Calculations on Cd2Ge2PSbAs2 in C2 with SevenNet-l3i5 (machine-learned potential) yield a cell volume V (16 atoms) of 432.6 Å³.
Calculations on Sn3CaSrO8 in Cm with DFT-LDA yield a cell volume V of 363.9 Å³, a number of atoms in the cell of 26 and a volume per atom of 14.00 Å³.